Simulation summary

MgVO2 (space group R-3m); harmonic phonons (r2SCAN, with PBEsol+U's Born charges); r2SCAN imaginary soft-mode frequency (most negative value, 0 if none): 0 cm^-1; r²SCAN maximum phonon frequency ω_max: 680 cm^-1; r²SCAN mean phonon frequency: 376 cm^-1; ratio of the frequencies just above and just below the lowest phonon gap in r2SCAN (1 for a gapless spectrum): 1; DFT-r2SCAN zero point energy: 69.9 meV atom⁻¹; r²SCAN-calculated S_vib at 298 K: 60.4 J/(mol K)